DFT results

Within optB86b-vdW, Hg<sub>2</sub>Se (C2/c) is found to have a total spin moment of 0.00 μB/formula unit. Ba<sub>6</sub>Os<sub>2</sub>N<sub>6</sub>O (R-3) was studied in r2SCAN+D3(BJ), where its total magnetic moment equals 2.00 μB/formula unit. Within DFT-HSE06, Y4MnRe5Ni2Si8 (I-42m) (remark: doubtful: the cell isn't fully relaxed; another spin order may be lower) is found to have a total magnetization of 4.60 μB per formula unit. magnesium metasilicate (P-1) was studied in DFT-r2SCAN, where its total spin moment per formula unit equals 0.00 μB. Y<sub>5</sub>Sn<sub>3</sub> (P6<sub>3</sub>/mcm) was studied in RPBE, where its magnetic moment equals 0.00 μB/formula unit. FeB-type MnB (Pnma) was studied in r2SCAN+D4, where its magnetic moment equals 2.07 μB/formula unit. HgPb5Bi2 (Pmm2) was studied in r2SCAN+rVV10, where its total magnetization equals 0.00 μB per formula unit. SrCuIn5 (C2/c) was studied in DFT-r2SCAN, where its total magnetic moment per formula unit equals 0.00 μB. Within HSE12s, Be<sub>5</sub>Fe (F-43m) (remark: other calculations of this phase find no net moment) is found to have a magnetic moment per formula unit of 2.50 μB. CuAgSe<sub>4</sub>O<sub>10</sub> (P-1) was studied in HISS, where its magnetic moment equals 0.00 μB per formula unit. GdCo<sub>12</sub>B<sub>6</sub> (R-3m) was studied in DFT-r2SCAN, where its net magnetic moment equals 2.57 μB/formula unit. MnTi<sub>2</sub>O<sub>6</sub> (Pbcn) was studied in DFT-HSE06 (remark: the magnetic order is undecided), where its magnetic moment equals 3.00 μB/formula unit. Am<sub>6</sub>WO<sub>12</sub> (R-3) was studied in DFT-r2SCAN, where its magnetic moment equals 36.00 μB/formula unit. Within DFT-r2SCAN, Ba<sub>4</sub>Mo<sub>3</sub>S<sub>7</sub> (Fm-3m) is found to have a total magnetization of 0.00 μB per formula unit. Within PBEsol+U, HoB12 (Fm-3m) (remark: other calculations of this phase find no net moment) is found to have a total spin moment per formula unit of 4.02 μB. Within DFT-r2SCAN, Ba<sub>2</sub>AlGe<sub>2</sub> (Ibam) is found to have a total magnetic moment per formula unit of 0.00 μB.